Simulation summary

Sn$_{0.75}$Mn$_{0.25}$S (Pnma, no. 62), random substitutional alloy by r2SCAN+rVV10 (remark: The cell didn't keep the structure that is given, since its atoms moved up to 1.4 Å from their sites, so its values are those of a distorted form) → mean bond length d$_{av}$(Sn–S) 2.89 Å, mean bond length d$_{av}$(Mn–S) 2.64 Å